| formula | symmetry | method | states at the Fermi level [per eV per atom] |
|---|---|---|---|
| monoclinic Sn2LiSbTe4 | P2/m, No. 10 | r2SCAN+rVV10 | 0.094 |
| Sc3Pt2In3 | P-62m | DFT (r2SCAN) | 0.56 |